{"formula": "As4 Hf1 Ni3 Pd1 Zr2", "sg": "Pm", "xc": "DFT-r2SCAN", "second-order elastic constant C46 [GPa]": 0.3}
{"formula": "C₆H₁₀CoO₆", "sg": "C2/c", "xc": "r2SCAN+U+rVV10", "second-order elastic constant C44 [GPa]": 21.6, "second-order elastic constant C55 [GPa]": 23.2, "second-order elastic constant C66 [GPa]": 18.0, "second-order elastic constant C15 [GPa]": 17.9, "second-order elastic constant C25 [GPa]": -2.0, "second-order elastic constant C35 [GPa]": 14.6}
{"formula": "Bi3 In3 Sr2", "sg": "Pmmm", "xc": "r2SCAN+rVV10", "second-order elastic constant C44 [GPa]": 18.6, "second-order elastic constant C55 [GPa]": 21.3, "second-order elastic constant C66 [GPa]": 26.6}
{"formula": "Ba3 In2 Pd7", "sg": "R3̄m", "xc": "DFT-r2SCAN", "second-order elastic constant C11 [GPa]": 114, "second-order elastic constant C12 [GPa]": 54.7, "second-order elastic constant C13 [GPa]": 54.5, "second-order elastic constant C33 [GPa]": 138, "second-order elastic constant C44 [GPa]": 23.6, "second-order elastic constant C14 [GPa]": 6.8}
{"formula": "Fe1 Ni2 O6 Sb1", "sg": "R3", "xc": "r2SCAN+U", "second-order elastic constant C11 [GPa]": 333, "second-order elastic constant C12 [GPa]": 147, "second-order elastic constant C13 [GPa]": 134, "second-order elastic constant C33 [GPa]": 297, "second-order elastic constant C44 [GPa]": 94.8, "second-order elastic constant C14 [GPa]": 1.6}
{"formula": "Li8NbO6", "sg": "P-1", "xc": "DFT-r2SCAN", "second-order elastic constant C11 [GPa]": 196, "second-order elastic constant C12 [GPa]": 67.3, "second-order elastic constant C13 [GPa]": 54.8, "second-order elastic constant C22 [GPa]": 182, "second-order elastic constant C23 [GPa]": 65.8, "second-order elastic constant C33 [GPa]": 195}
{"formula": "Hf1 Ni1 Ti1", "sg": "Cmcm", "xc": "DFT-r2SCAN", "second-order elastic constant C44 [GPa]": 34.0, "second-order elastic constant C55 [GPa]": 76.4, "second-order elastic constant C66 [GPa]": 41.9}
{"formula": "PdV2Se4S2", "sg": "C2/m", "xc": "r2SCAN+rVV10", "second-order elastic constant C11 [GPa]": 48.1, "second-order elastic constant C12 [GPa]": 11.9, "second-order elastic constant C13 [GPa]": 24.3, "second-order elastic constant C22 [GPa]": 139, "second-order elastic constant C23 [GPa]": 32.6, "second-order elastic constant C33 [GPa]": 149}
{"formula": "Hf7ZrO16", "sg": "P-1", "xc": "DFT-r2SCAN", "second-order elastic constant C45 [GPa]": 8.8, "second-order elastic constant C46 [GPa]": -14.6, "second-order elastic constant C56 [GPa]": 11.1}
{"formula": "In1 O6 Y3", "sg": "R3̄", "xc": "DFT-r2SCAN", "second-order elastic constant C15 [GPa]": 7.1}
{"formula": "Cl7 Fe2 K2", "sg": "C2/m", "xc": "r2SCAN+U+rVV10", "remark": "elastically unstable", "second-order elastic constant C44 [GPa]": 4.2, "second-order elastic constant C55 [GPa]": 9.1, "second-order elastic constant C66 [GPa]": 1.8, "second-order elastic constant C15 [GPa]": -3.4, "second-order elastic constant C25 [GPa]": 1.4, "second-order elastic constant C35 [GPa]": 0.4}
{"formula": "Ti4CoNiAs2", "sg": "Pm", "xc": "DFT-r2SCAN", "second-order elastic constant C46 [GPa]": 8.8}
{"formula": "La3 Mg4 Si4", "sg": "Immm", "xc": "DFT-r2SCAN", "second-order elastic constant C44 [GPa]": 46.6, "second-order elastic constant C55 [GPa]": 46.7, "second-order elastic constant C66 [GPa]": 50.8}
{"formula": "Cu3PSe4", "sg": "Pmn21", "xc": "DFT-r2SCAN", "second-order elastic constant C44 [GPa]": 26.9, "second-order elastic constant C55 [GPa]": 27.0, "second-order elastic constant C66 [GPa]": 29.5}
{"formula": "Ag1 O4 P1", "sg": "C2/c", "xc": "DFT-r2SCAN", "second-order elastic constant C11 [GPa]": 90.3, "second-order elastic constant C12 [GPa]": 19.5, "second-order elastic constant C13 [GPa]": 27.6, "second-order elastic constant C22 [GPa]": 32.5, "second-order elastic constant C23 [GPa]": 21.5, "second-order elastic constant C33 [GPa]": 68.7}
{"formula": "ordered Mn₂Ga₀.₅Al₀.₅", "sg": "P1̄", "xc": "DFT-r2SCAN", "second-order elastic constant C45 [GPa]": -9.7, "second-order elastic constant C46 [GPa]": 13.0, "second-order elastic constant C56 [GPa]": -0.6}
{"formula": "La2Ir2CuSi3", "sg": "Amm2", "xc": "DFT-r2SCAN", "second-order elastic constant C44 [GPa]": 80.8, "second-order elastic constant C55 [GPa]": 79.4, "second-order elastic constant C66 [GPa]": 106}
{"formula": "La3 N4 Y1", "sg": "P2/c", "xc": "DFT-r2SCAN", "second-order elastic constant C44 [GPa]": 46.9, "second-order elastic constant C55 [GPa]": 74.5, "second-order elastic constant C66 [GPa]": 68.4, "second-order elastic constant C15 [GPa]": 4.6, "second-order elastic constant C25 [GPa]": -9.2, "second-order elastic constant C35 [GPa]": -2.0}
{"formula": "double perovskite Mn₂FeReO₆", "xc": "r2SCAN+U", "second-order elastic constant C46 [GPa]": -3.0}
{"formula": "CaNiAs", "sg": "I41md", "xc": "DFT-r2SCAN", "second-order elastic constant C11 [GPa]": 134, "second-order elastic constant C12 [GPa]": 44.4, "second-order elastic constant C13 [GPa]": 64.6, "second-order elastic constant C33 [GPa]": 173, "second-order elastic constant C44 [GPa]": 43.8, "second-order elastic constant C66 [GPa]": 40.1}
{"formula": "Sc2(SeO4)3", "sg": "P21/c", "xc": "DFT-r2SCAN", "second-order elastic constant C11 [GPa]": 67.6, "second-order elastic constant C12 [GPa]": 36.5, "second-order elastic constant C13 [GPa]": 3.9, "second-order elastic constant C22 [GPa]": 94.8, "second-order elastic constant C23 [GPa]": 16.0, "second-order elastic constant C33 [GPa]": 61.7}
{"formula": "Ge1 Sc6 Se5", "sg": "C2/m", "xc": "DFT-r2SCAN", "second-order elastic constant C44 [GPa]": 65.4, "second-order elastic constant C55 [GPa]": 65.2, "second-order elastic constant C66 [GPa]": 51.3, "second-order elastic constant C15 [GPa]": -19.0, "second-order elastic constant C25 [GPa]": 19.1, "second-order elastic constant C35 [GPa]": 0.2}
{"formula": "C₈H₁₆Cu₄I₄S₄", "sg": "P4/n", "xc": "r2SCAN+rVV10", "second-order elastic constant C16 [GPa]": 0.1}
{"formula": "Rh5 Sc6", "sg": "Immm", "xc": "DFT-r2SCAN", "second-order elastic constant C11 [GPa]": 190, "second-order elastic constant C12 [GPa]": 78.9, "second-order elastic constant C13 [GPa]": 105, "second-order elastic constant C22 [GPa]": 236, "second-order elastic constant C23 [GPa]": 71.3, "second-order elastic constant C33 [GPa]": 190}